First-principles data

1. orthorhombic Al4P3As (No. 38): SevenNet-l3i5 (machine-learned potential) unit cell volume 342.2 Å³, number of formula units Z 2, volume per atom 21.39 Å³